According to DFT (r2SCAN), BiCa2O6Rb3 in C2/m has an E_form of -2.0 eV/atom.
At the DFT (r2SCAN) level, ordered Sc0.25In0.75N in Cm shows a net magnetic moment μ of 0.0 μB/atom.
According to OFR2, HfNiTi in Pnma (remark: doubtful: the average over energy may be far from the value at the Fermi level itself, and can even change the other way) has an average DOS within approximately ±0.4 eV of the Fermi level of 0.915 states/eV per atom.
According to the study of a defect in HSE06 (with r²SCAN's lattice and size correction), Zr on the Sc site in orthorhombic lanthanum scandium oxide in Pnma has a Zr donor level below the conduction band minimum (HSE06) of 0.48 eV and a deepest defect transition level measured from the nearer of the VBM and CBM (HSE06) of 0.48 eV.
According to DFT (r2SCAN), IrNiSc3 in Pmmn has a principal EFG component V_zz at the Ni site of -0.89 ×10²¹ V/m², a η_Q(Ni) of 0.13, a magnitude of C_Q(Ni) of 3.49 MHz and a Ni NQR frequency ν_NQR (highest line) of 1.75 MHz.
At the r²SCAN+rVV10 and r²SCAN level, Cd2SeTe2Zn in Cmc2_1 shows a stiffness matrix element C44 of 14.0 GPa, a stiffness matrix element C55 of 14.0 GPa and a stiffness matrix element C66 of 15.9 GPa.
According to r²SCAN+SOC, Ba3OSb2 in Pbam (remark: The undoped crystal's own electrons and holes change the coefficient by 10 μV/K or more up to 10¹⁸ per cm³ at 600 K and up to 10¹⁹ at 900 K, and the second set's often at heavier doping and lower temperature too. Those values, of which some even have their sign reversed, hang on the gap, and on giving electrons and holes the same relaxation time. r2SCAN usually makes a gap too narrow. HSE06 gives these bands a gap of 0.90 eV) has an intrinsic conductivity per unit relaxation time (σ/τ) at T = 300 K of 1.5e-05 ×10¹⁸ per Ω m s, an intrinsic conductivity per unit relaxation time (σ/τ) at T = 600 K of 0.019 ×10¹⁸ per Ω m s and an intrinsic conductivity per unit relaxation time (σ/τ) at T = 900 K of 0.24 ×10¹⁸ per Ω m s.
At the DFT (r2SCAN) level, F6GeTi in P1 shows a modulus of rigidity of 10 GPa and a Young's modulus E of 24 GPa.
At the hybrid DFT (HSE06) level, Ba on the Zr site in Zr33.33O66.67 glass (mean value for the sites sampled) (remark: this method failed its lab check; a learned potential made the glass) shows an E(-/0) - E_VBM of 2.13 eV, an E_CBM - E(-/0) of 3.08 eV, an E(2-/-) - E_VBM of 1.42 eV, an E_CBM - E(2-/-) of 3.79 eV, an E(2-/0) - E_VBM of 1.78 eV and an E_CBM - E(2-/0) of 3.43 eV.
At the r²SCAN+rVV10 level, alpha-lithium amidoborane (LiBNH5) shows an average Bader volume of Li of 3.5 Å^3, an average Bader volume of B of 2.9 Å^3, an average Bader volume of N of 15.9 Å^3 and an average Bader volume of H of 7.2 Å^3.
At the hybrid DFT (HSE06) level, NSc2 in P6_3mc (remark: doubtful: it includes the strain energy of another functional's geometry) shows an E_form of -1.4 eV/atom.
At the DFT (r2SCAN) level, D0a AlCu3 (remark: metallic, and in good metals electrons carry most of the heat) shows an electronic thermal conductivity LσT at 300 K (Wiedemann–Franz) of 170 W/(m K), a bulk-to-shear modulus ratio of 2.91, a longitudinal speed of sound of 5.44 km s⁻¹, a speed of sound (transverse waves) of 2.64 km s⁻¹, an average sound velocity of 2.97 km s⁻¹, a Debye temperature θ_D of 386 K and a minimum lattice thermal conductivity of 1.1 W/(m K).